Computed values

Crystal	Symmetry	Functional	Remark	Result
alpha-Bi2Mg3	-	r²SCAN+SOC	The undoped crystal's own electrons and holes change the coefficient by 10 μV/K or more up to 10²⁰ per cm³ at 300 K, up to 10²⁰ at 600 K and up to 10²⁰ at 900 K, and the second set's often at heavier doping and lower temperature too. Those values, of which some even have their sign reversed, hang on the overlap, and on giving electrons and holes the same relaxation time. r2SCAN can close a real gap. HSE06 gives these bands no gap	intrinsic S at room temperature -49 uV/K; intrinsic S at 600 K -76 uV/K; intrinsic S at 900 K -91 uV/K
hexagonal Ag2Ba2PSb	P-6m2, #187	HSE06+SOC	-	intrinsic S at room temperature 219 uV/K; intrinsic S at 600 K 89 uV/K; intrinsic S at 900 K 57 uV/K
tetragonal As5Ba8F	I-4, #82	HSE06+SOC	-	intrinsic S at 900 K -362 uV/K
Heusler Ag2InLi	-	r²SCAN+SOC	The undoped crystal's own electrons and holes change the coefficient by 10 μV/K or more up to 10²¹ per cm³ at 300 K, up to 10²¹ at 600 K and up to 10²¹ at 900 K, and the second set's often at heavier doping and lower temperature too. Those values hang on the overlap, and on giving electrons and holes the same relaxation time. r2SCAN can close a real gap	intrinsic S at room temperature 0 uV/K; intrinsic S at 600 K 0 uV/K; intrinsic S at 900 K 1 uV/K
rhombohedral Ag2O6TeTi	R3, #146	r²SCAN+SOC	The undoped crystal's own electrons and holes change the coefficient by 10 μV/K or more up to 10¹⁸ per cm³ at 900 K, and the second set's often at heavier doping and lower temperature too. Those values hang on the gap, and on giving electrons and holes the same relaxation time. r2SCAN usually makes a gap too narrow. HSE06 gives these bands a gap of 2.41 eV	Seebeck coefficient Sa of the undoped material at 900 K -678 uV/K; Sc (undoped, 900 K) 14 uV/K
cubic Cr-Ga compound CrGa4	Im-3m, #229	r²SCAN+SOC	The undoped crystal's own electrons and holes change the coefficient by 10 μV/K or more up to 10²¹ per cm³ at 300 K, up to 10²¹ at 600 K and up to 10²¹ at 900 K, and the second set's often at heavier doping and lower temperature too. Those values hang on the overlap, and on giving electrons and holes the same relaxation time. HSE06 gives these bands no gap	intrinsic S at room temperature 19 uV/K; intrinsic S at 600 K 26 uV/K; intrinsic S at 900 K 23 uV/K
chalcopyrite As2GeZn	-	r²SCAN+SOC	The undoped crystal's own electrons and holes change the coefficient by 10 μV/K or more up to 10¹⁹ per cm³ at 900 K, and the second set's often at heavier doping and lower temperature too. Those values hang on the gap, and on giving electrons and holes the same relaxation time. r2SCAN usually makes a gap too narrow. HSE06 gives these bands a gap of 0.96 eV	Seebeck coefficient Sa of the undoped material at room temperature -691 uV/K; Seebeck coefficient Sa of the undoped material at 600 K -338 uV/K; Seebeck coefficient Sa of the undoped material at 900 K -234 uV/K; Sc (undoped, 300 K) -636 uV/K; Sc (undoped, 600 K) -333 uV/K; Sc (undoped, 900 K) -227 uV/K
monoclinic La3RuI3 (lanthanum ruthenium iodide)	P21/m, #11	r²SCAN+SOC	The undoped crystal's own electrons and holes change the coefficient by 10 μV/K or more up to 10²⁰ per cm³ at 300 K, up to 10²⁰ at 600 K and up to 10²¹ at 900 K, and the second set's often at heavier doping and lower temperature too. Those values hang on the overlap, and on giving electrons and holes the same relaxation time. r2SCAN can close a real gap. HSE06 gives these bands a gap of 0.14 eV	300 K undoped thermopower along the axis of third-highest σ 40 uV/K; 600 K undoped thermopower along the axis of third-highest σ 78 uV/K; 900 K undoped thermopower along the axis of third-highest σ 78 uV/K
monoclinic BiAlS3 (bismuth aluminum sulfide)	P21/c, #14	r²SCAN+SOC	-	intrinsic Seebeck coefficient along the direction of highest electrical conductivity at 900 K 500 uV/K
RhSnS	P21/c	r²SCAN+SOC	The undoped crystal's own electrons and holes change the coefficient by 10 μV/K or more up to 10¹⁸ per cm³ at 300 K, up to 10¹⁹ at 600 K and up to 10²⁰ at 900 K, and the second set's often at heavier doping and lower temperature too. Those values hang on the gap, and on giving electrons and holes the same relaxation time. r2SCAN usually makes a gap too narrow. HSE06 gives these bands a gap of 0.53 eV	300 K undoped thermopower along the axis of third-highest σ 308 uV/K; 600 K undoped thermopower along the axis of third-highest σ 150 uV/K; 900 K undoped thermopower along the axis of third-highest σ 96 uV/K
tetragonal Bi2BrO4Tm	P4/mmm, #123	r²SCAN+SOC	-	intrinsic S at 900 K -544 uV/K
monoclinic Ag2CdGeSe3Te	Cm, #8	HSE06+SOC	-	intrinsic S at 600 K -361 uV/K; intrinsic S at 900 K -248 uV/K